{"compound": "monoclinic RaBi2F8", "space_group": "C2/m", "method": "r²SCAN", "cell volume V [Å³]": 344.1, "number of formula units Z": 2}
{"compound": "orthorhombic Ti2O3(SO4)", "space_group": "Cccm", "method": "HSE06", "cell volume V (40 atoms) [Å³]": 713.6}
{"compound": "trigonal Na14Ni2O9", "space_group": "P-3", "method": "PBE+U", "cell volume V (Z = 1) [Å³]": 358.8}
{"compound": "hexagonal indium monotelluride", "space_group": "P63/mmc", "method": "PBE+D3(BJ)", "cell volume V (Z = 4) [Å³]": 280.0}
{"compound": "orthorhombic SrB2S4", "space_group": "Cccm", "method": "PBEsol+D3", "cell volume V (28 atoms) [Å³]": 516.2, "volume per atom [Å³]": 18.44}
{"compound": "monoclinic Ge(SeO4)2", "space_group": "C2/c", "method": "r²SCAN+rVV10", "cell volume V [Å³]": 590.5, "number of formula units Z": 4}
{"compound": "rhombohedral Ti3InO6", "space_group": "R3", "method": "GGA-PBE", "cell volume V (hexagonal axes) [Å³]": 340.6, "number of atoms in the cell": 30}
{"compound": "Hf2InN", "space_group": "R3m", "method": "PET-OMat-S (machine-learned potential)", "cell volume V (hexagonal axes) [Å³]": 203.6, "number of atoms in the cell": 12}